Computed values

PET-OMAD-S (machine-learned potential) run on Cd₃S₂Se (No. 156) finished: cell volume = 310.2 Å³, number of formula units Z = 2
DFT-HSE06 run on SnZn₂O₄ (No. 62) finished: cell volume = 413.6 Å³, number of atoms in the cell = 28
EAM (force field) run on AlZr₂Ti (No. 166) finished: cell volume (hexagonal axes) = 246.0 Å³, number of atoms in the cell = 12
r2SCAN+rVV10 run on Zr₃Ti₂S₄Se₆ (No. 156) finished: cell volume (15 atoms) = 345.9 Å³
DFT-PBEsol run on SnHfO₄ (No. 119) finished: cell volume (Z = 2) = 167.1 Å³
revTPSS run on LaBa₂SbO₆ (No. 148) finished: cell volume (hexagonal axes, 30 atoms) = 485.9 Å³
PET-OMat-S (machine-learned potential) run on WSr₂O₅ (No. 62) finished: cell volume (Z = 4) = 460.9 Å³
DFT-r2SCAN run on Cu₂TmSi₂ (No. 139) finished: cell volume = 151.8 Å³, number of atoms in the cell = 10